Simulation summary

formula; symmetry; functional; result
CrMnZn; Imm2; r2SCAN meta-GGA; "energy above hull 0.0 meV/atom; cohesive energy 2.81 eV/atom; states at Fermi level 0.29 per eV per atom; unenhanced Sommerfeld coefficient 2.04 mJ/(mol K²); density 6.70 g/cm³"
CoNi5Pt6; Immm; r2SCAN meta-GGA; "energy above hull 0.0 meV/atom; cohesive energy 5.31 eV/atom; states at Fermi level 0.91 per eV per atom; unenhanced Sommerfeld coefficient 25.8 mJ/(mol K²); density 16 g/cm³; formation energy with spin-orbit coupling -0.127 eV/atom"
rock-salt NpSb; -; r2SCAN+rVV10; "energy above hull 0.0 meV/atom; cohesive energy 4.74 eV/atom; states at Fermi level 0.20 per eV per atom; unenhanced Sommerfeld coefficient 0.92 mJ/(mol K²); density 9.48 g/cm³; formation energy with spin-orbit coupling -0.818 eV/atom"
ScMg5In6; Immm; r2SCAN meta-GGA; "energy above hull 21 meV/atom; cohesive energy 2.46 eV/atom; states at Fermi level 0.40 per eV per atom; unenhanced Sommerfeld coefficient 11.4 mJ/(mol K²); density 5.28 g/cm³"